First-principles data

When K2AuP (Cmcm, No. 63) is calculated with GGA-PBEsol, the lowest zone-center optical phonon frequency (negative if imaginary) is 48.87 1/cm, the average linear thermal expansion coefficient at 300 K is 33.09 ×10⁻⁶ K⁻¹, the average Grüneisen parameter at 300 K is 1.570, the Cp at 300 K is 100.16 J/(mol K) and the entropy at 298.15 K is 170.60 J/(mol K). We ran r²SCAN on MgGaF6 (Fm-3m, No. 225) and found that its phonon contribution to the entropy (T = 50 K) is 20.8 J/(mol K), its phonon contribution to the entropy (T = 100 K) is 68.0 J/(mol K), its phonon contribution to the entropy (T = 200 K) is 152.8 J/(mol K), its phonon contribution to the entropy (T = 298 K) is 216.8 J/(mol K), its phonon contribution to the entropy (T = 600 K) is 344.0 J/(mol K) and its phonon contribution to the entropy (T = 1000 K) is 443.2 J/(mol K). We ran PBEsol+DMFT on BaNb4O6 (P4/mmm, No. 123) and found that its linear specific heat coefficient γ is 8.14 mJ/(mol K²). When Ba2Mg3Si4 (C2/m, No. 12) is calculated with r²SCAN, the phonon contribution to the entropy (T = 50 K) is 22.5 J/(mol K), the phonon contribution to the entropy (T = 100 K) is 81.9 J/(mol K), the phonon contribution to the entropy (T = 200 K) is 191.7 J/(mol K), the phonon contribution to the entropy (T = 298 K) is 270.9 J/(mol K), the phonon contribution to the entropy (T = 600 K) is 420.3 J/(mol K) and the phonon contribution to the entropy (T = 1000 K) is 533.7 J/(mol K). When SrHf2O5 (P1, No. 1) is calculated with PET-MAD, harmonic, at constant volume, on a structure that the potential relaxed and DFT didn't, the lattice specific heat Cv at 298 K (harmonic phonons, ML potential) is 160.0 J/(mol K). When Pt2AuZn8 (Immm, No. 71) is calculated with r²SCAN, the energy above the hull (EAH) is 32 meV per atom, the atomisation energy per atom is 2.76 eV per atom, the N(EF) is 0.25 per eV per atom, the Sommerfeld parameter γ from the bare DOS at EF is 6.4 mJ/(mol K²), the mass per unit volume is 11.18 g/cm3 and the formation enthalpy with spin-orbit coupling is -0.334 eV per atom. When Au8InGe2 (C2/m) is calculated with r²SCAN, the energy above the hull (EAH) is 94 meV per atom, the atomisation energy per atom is 3.37 eV per atom, the N(EF) is 0.28 per eV per atom, the Sommerfeld parameter γ from the bare DOS at EF is 7.4 mJ/(mol K²), the mass per unit volume is 15.12 g/cm3 and the formation enthalpy with spin-orbit coupling is 0.044 eV per atom. When CaAu12In6 (R-3, No. 148) is calculated with r²SCAN, the energy above the hull (EAH) is 58 meV per atom, the atomisation energy per atom is 3.29 eV per atom, the N(EF) is 0.31 per eV per atom, the Sommerfeld parameter γ from the bare DOS at EF is 14.1 mJ/(mol K²), the mass per unit volume is 13.22 g/cm3 and the formation enthalpy with spin-orbit coupling is -0.261 eV per atom. We ran r²SCAN on Ni4ZnSb (C2/m) and found that its energy above the hull (EAH) is 112 meV per atom, its atomisation energy per atom is 3.83 eV per atom, its N(EF) is 0.62 per eV per atom, its Sommerfeld parameter γ from the bare DOS at EF is 8.76 mJ/(mol K²), its mass per unit volume is 9.44 g/cm3 and its formation enthalpy with spin-orbit coupling is -0.055 eV per atom. When Pt8Ga (I4/mmm, No. 139) is calculated with r²SCAN, the energy above the hull (EAH) is 8 meV per atom, the atomisation energy per atom is 5.57 eV per atom, the N(EF) is 1.00 per eV per atom, the Sommerfeld parameter γ from the bare DOS at EF is 21.24 mJ/(mol K²), the mass per unit volume is 19.9 g/cm3 and the formation enthalpy with spin-orbit coupling is -0.194 eV per atom. We ran r²SCAN on Ca10V3O12(PO4)3F2 (P-6, No. 174) and found that its constant-volume heat capacity (Cv, 50 K) is 126 J/(mol K), its constant-volume heat capacity (Cv, 100 K) is 353 J/(mol K), its constant-volume heat capacity (Cv, 200 K) is 626 J/(mol K), its constant-volume heat capacity (Cv, 298 K) is 764 J/(mol K), its constant-volume heat capacity (Cv, 600 K) is 945 J/(mol K) and its constant-volume heat capacity (Cv, 1000 K) is 1004 J/(mol K). We ran r²SCAN+U on PuBrF (P4/nmm) and found that its energy above the hull (EAH) is 0.0 meV per atom, its N(EF) is 0.15 per eV per atom, its Sommerfeld parameter γ from the bare DOS at EF is 1.05 mJ/(mol K²) and its mass per unit volume is 8.76 g/cm3. We ran r²SCAN on Mg3CuGa2 (Pnma, No. 62) and found that its energy above the hull (EAH) is 42 meV per atom, its atomisation energy per atom is 2.60 eV per atom, its N(EF) is 0.27 per eV per atom, its Sommerfeld parameter γ from the bare DOS at EF is 3.90 mJ/(mol K²) and its mass per unit volume is 4.24 g/cm3. When VCuSb (I4/mmm, No. 139) is calculated with r²SCAN, the energy above the hull (EAH) is 55 meV per atom, the atomisation energy per atom is 3.83 eV per atom, the N(EF) is 0.50 per eV per atom, the Sommerfeld parameter γ from the bare DOS at EF is 3.57 mJ/(mol K²), the mass per unit volume is 7.80 g/cm3 and the formation enthalpy with spin-orbit coupling is -0.126 eV per atom. We ran r²SCAN, harmonic, at constant volume on DyPt8P2 (C2/m, No. 12) and found that its constant-volume heat capacity at 298 K (r2SCAN, harmonic approximation) is 257 J/(mol K). When K3AgCu2F9 (P-3m1, No. 164) is calculated with r²SCAN, the energy above the hull (EAH) is 14 meV per atom, the atomisation energy per atom is 3.69 eV per atom, the N(EF) is 0.05 per eV per atom, the Sommerfeld parameter γ from the bare DOS at EF is 1.8 mJ/(mol K²) and the mass per unit volume is 4.14 g/cm3. We ran PBEsol+DMFT on CrAl (Fd-3m, No. 227) (+1.5% biaxial strain in the (110) plane) and found that its linear specific heat coefficient γ is 1.106 mJ/(mol K²). When BaCuGe (Pnma, No. 62) is calculated with r²SCAN, the energy above the hull (EAH) is 62 meV per atom, the atomisation energy per atom is 3.69 eV per atom, the N(EF) is 0.52 per eV per atom, the Sommerfeld parameter γ from the bare DOS at EF is 3.69 mJ/(mol K²) and the mass per unit volume is 5.60 g/cm3. When V2MoFe (P4/mmm, No. 123) is calculated with r²SCAN, the energy above the hull (EAH) is 45 meV per atom, the atomisation energy per atom is 4.99 eV per atom, the N(EF) is 0.62 per eV per atom, the Sommerfeld parameter γ from the bare DOS at EF is 5.80 mJ/(mol K²) and the mass per unit volume is 7.78 g/cm3. We ran r²SCAN on Ti4Pd5Zn (P4/mmm, No. 123) and found that its energy above the hull (EAH) is 27 meV per atom, its atomisation energy per atom is 4.64 eV per atom, its N(EF) is 0.70 per eV per atom, its Sommerfeld parameter γ from the bare DOS at EF is 16.4 mJ/(mol K²) and its mass per unit volume is 8.65 g/cm3. When In2Cr3O12 (Ia-3d, No. 230) is calculated with r²SCAN, harmonic, at constant volume, the constant-volume heat capacity at 298 K (r2SCAN, harmonic approximation) is 303 J/(mol K). When Ag2BrClF (C2/m) is calculated with r²SCAN+rVV10, the energy above the hull (EAH) is 24 meV per atom, the atomisation energy per atom is 2.75 eV per atom, the N(EF) is 0.37 per eV per atom, the Sommerfeld parameter γ from the bare DOS at EF is 4.35 mJ/(mol K²) and the mass per unit volume is 5.42 g/cm3. When amorphous Fe63Co13W10B14 alloy is calculated with r²SCAN (remark: a learned potential made the glass), the lattice vibrational entropy at 300 K is 3.32 k_B per atom and the zero point energy EZP is 43.3 meV per atom. When BaNd2In2O7 (P4_2/mnm, No. 136) is calculated with r²SCAN, the phonon contribution to the entropy (T = 50 K) is 26 J/(mol K), the phonon contribution to the entropy (T = 100 K) is 89 J/(mol K), the phonon contribution to the entropy (T = 200 K) is 209 J/(mol K), the phonon contribution to the entropy (T = 298 K) is 302 J/(mol K), the phonon contribution to the entropy (T = 600 K) is 493 J/(mol K) and the phonon contribution to the entropy (T = 1000 K) is 641 J/(mol K).